VTaCs$_{2}$Br$_{6}$ (space group P-3m1)
functional: r2SCAN+U
unit-cell volume (Z = 1): 322.8 Å³

ScAuLa$_{2}$Te$_{5}$ (space group Cmc2$_{1}$)
functional: r2SCAN+rVV10
cell volume V: 1071 Å³
number of formula units Z: 4

ZnY$_{2}$Si$_{3}$ (space group Imm2)
functional: r2SCAN
volume of the unit cell (Z = 2): 229.6 Å³

La2Pd4AuSn3 (space group P-4m2)
functional: r2SCAN
unit cell volume: 223.8 Å³
number of atoms in the cell: 10